Computed values

r2SCAN+rVV10 run on monoclinic Ga2I3Tl (space group No. 11) finished: ΔHf = -0.44 eV atom⁻¹
r2SCAN+rVV10 run on C10H10FNO3S (space group P-1) finished: ΔHf = -0.32 eV atom⁻¹
MACE-MPA-0 (machine-learned potential) run on hexagonal InLuS2 (space group No. 194) finished: ΔHf = -1.41 eV atom⁻¹
DFT-r2SCAN run on CuMn4InSe8 (space group F-43m) finished: ΔHf = -0.71 eV atom⁻¹
DFT-r2SCAN run on hexagonal AsLiZn (space group No. 194) finished: ΔHf = -0.52 eV atom⁻¹
DFT-PBEsol run on Ca2Ir4GaSi3 (space group P-4m2) finished: ΔHf = -0.85 eV atom⁻¹
r2SCAN+rVV10 run on CsCd2InBr8 (space group P-1) finished: ΔHf = -1.18 eV atom⁻¹
optB88-vdW run on CdI2-type HfTe2 finished: ΔHf = -0.83 eV atom⁻¹
DFT-r2SCAN run on tetragonal N8Sc3Ti4 (space group No. 139) finished: ΔHf = -1.74 eV atom⁻¹
PET-OMat-S (machine-learned potential) run on tetragonal Al3CuPd2 (space group No. 123) finished: ΔHf = -0.65 eV atom⁻¹
DFT-r2SCAN run on cubic BeIr8Pt8Si7 (space group No. 216) finished: ΔHf = -0.67 eV atom⁻¹
PET-MAD-S 1.6 (machine-learned potential) run on rhombohedral As5Ga6P (space group No. 146) finished: ΔHf = -0.44 eV atom⁻¹